Computed values

tetragonal Rb2AuPuO6 in I4/mmm, tetragonal by r²SCAN => d_NN(Pu–O) 1.83 Å, d_NN(Au–O) 1.98 Å, d_NN(Rb–O) 2.95 Å